DFT results

[r2SCAN+rVV10 with HSE06 band edges] ZrNCl/MoSi2N4 bilayer (remark: this method failed a lab check: barrier for holes): hole barrier from the lower sheet into the upper = 1.463 eV
[r2SCAN+rVV10] BaGa2As2 (P21/c), at 300 K: median free path (heat carriers) = 34 nm, median speed (heat carriers) = 2.0 km/s, median lifetime (heat carriers) = 16 ps
[DFT-r2SCAN] Cu3Au2Ge (Cmmm): states at the Fermi level per eV per atom of its element (Cu 3d) = 0.11, states at the Fermi level per eV per atom of its element (Au 5d) = 0.076, states at the Fermi level per eV per atom of its element (Ge 4s) = 0.11, states at the Fermi level per eV per atom of its element (Ge 4p) = 0.45
[DFT-PBEsol] TiFePt2 (I4/mmm): electron phonon coupling lambda (carriers by spin, minority) = 0.36, transport electron phonon coupling (carriers by spin, minority) = 0.38
[DFT-HSE06] Ta6NiPt (Pm-3) (remark: doubtful: the average over energy may be far from the value at the Fermi level itself, and can even change the other way): density of states within about 0.4 eV of the Fermi level = 0.738 states/eV per atom
[DFT-r2SCAN] zinc monoselenide (ZnSe) (R3m), T = 300 K: lattice thermal conductivity = 15 W/(m K), isotopically pure lattice thermal conductivity = 16 W/(m K), lattice thermal conductivity in 100 nm grains = 6.9 W/(m K), lattice thermal diffusivity = 8.7 mm²/s, isochoric heat capacity = 1.73 MJ/(m³ K), heat capacity weighted anharmonic linewidth percent of frequency = 0.95; vs measured: ZnSe (F-43m): thermal conductivity 18 W/(m K) (300 K, CVD material)
[r2SCAN+rVV10] RaMg2Sb2 (P-3m1): mean Bader charge (Ra) = 1.35 e, mean Bader charge (Mg) = 1.54 e, mean Bader charge (Sb) = -2.22 e
[DFT-r2SCAN] CuInW2O8 (C2/c): electronic permittivity = 7.68, ionic permittivity = 10.3, refractive index = 2.77, birefringence = 0.442, reflectance below the gap = 0.220, electronic polarisability = 22.9 Å³ per formula unit
[DFT-r2SCAN] NbMoB (Cmcm): formation energy = -0.56 eV per atom
[DFT-PBEsol] La2Nb2C3 (C2/m): volume = 17.1 Å³ per atom
[r2SCAN+U] wolframite-type MnMoO4 (P2/c): mean phonon frequency (Mn) = 188 cm-1, mean phonon frequency (Mo) = 272 cm-1, mean phonon frequency (O) = 444 cm-1
[DFT-r2SCAN] monoclinic HfO2 (P21/c), S on O's site next to interstitial O: binding energy (positive if they attract) (S_O(0) + O_i(-2) → S_O–O_i(-2)) = 0.50 eV
[r2SCAN with spin–orbit coupling] LaCuSe2 (P21/c): undoped Seebeck coefficient (600 K) = -3 μV/K, undoped Seebeck coefficient (900 K) = -33 μV/K
[r2SCAN+rVV10] alpha-LiMgP, (211) slab: surface energy = 1.16 J/m²
[DFT-r2SCAN] La2Rh4GaP3 (P-4m2): states at the Fermi level per eV per atom of its element (La 5d) = 0.71, states at the Fermi level per eV per atom of its element (La 4f) = 0.085, states at the Fermi level per eV per atom of its element (Rh 4d) = 0.77, states at the Fermi level per eV per atom of its element (Ga 4s) = 0.061, states at the Fermi level per eV per atom of its element (Ga 4p) = 0.58, states at the Fermi level per eV per atom of its element (P 3p) = 0.38
[DFT-r2SCAN] Sc4IrZnGa2 (R-3m), (11-20) slab, Sc4IrZnGa2-terminated, with Sc4IrZnGa2 beneath: outer atoms move out from slab middle (Sc) = 0.07 Å, outer atoms move out from slab middle (Ga) = 0.38 Å, outer atoms move out from slab middle (Zn) = -0.06 Å, outer atoms move out from slab middle (Ir) = -0.43 Å